Calculated properties

r2SCAN meta-GGA predicts that Y2O2Se in P-3m1 has an electron density of states mass of 1.0 m_e, an effective density of conduction states at 300 K of 2.7e+19 per cm³, a distance to the next conduction band of 2.07 eV, a hole mass of 0.79 m_e, a hole density of states mass of 2.1 m_e and an effective density of valence states at 300 K of 7.7e+19 per cm³.
r²SCAN with HSE06 band edges predicts that a missing bismuth atom (v(Bi)) in AgBi4F13 in I-4 (remark: further charges may be stable) has a unpaired electrons (charge -2) of 1 and a unpaired electrons (charge -3) of 0.00.
r²SCAN with HSE06 band edges gives a substitutional niobium impurity at the titanium site (Nb(Ti)) in Ca2TiO4 in Pnma a zero phonon line (hole capture at charge 0) of 4.67 eV, a relaxation energy (hole capture at charge 0) of 1.32 eV, a mean phonon energy (hole capture at charge 0) of 70 meV, a lower bound on the Huang Rhys factor (hole capture at charge 0) of 18.9 and an emission peak if radiative (hole capture at charge 0) of 3.35 eV.
r2SCAN meta-GGA predicts that Ag2Zn2TeO6 in C2/m has a mean longitudinal polar phonon of 55 meV.
r2SCAN meta-GGA gives polar orthorhombic zirconium dioxide (remark: signs depend on the cell's orientation) a Pockels coefficient (r13) of 9.30 pm/V, a Pockels coefficient (r33) of -8.49 pm/V, a Pockels coefficient (r23) of 2.91 pm/V, a Pockels coefficient (r51) of 2.23 pm/V and a Pockels coefficient (r42) of 1.38 pm/V.
r²SCAN+rVV10 predicts that Ba2Sr2Sb3 in C2/m has an electron density of states mass of 0.88 m_e, an effective density of conduction states at 300 K of 2.1e+19 per cm³, a distance to the next conduction band of 0.34 eV, a hole mass of 1.8 m_e, a hole density of states mass of 4.1 m_e and an effective density of valence states at 300 K of 2.1e+20 per cm³.
r²SCAN+rVV10 gives Zn2OSe in Pna2_1 a formation energy of -1.2 eV/atom.
HSE06 hybrid DFT gives a substitutional arsenic impurity at the aluminum site (As(Al)) in non-crystalline Al0.5N0.5 (mean over sites) (remark: this method failed its lab check in oxides; a learned potential made the glass) a transition level above valence band (+2/0) of 1.48 eV and a transition level below conduction band (+2/0) of 2.04 eV.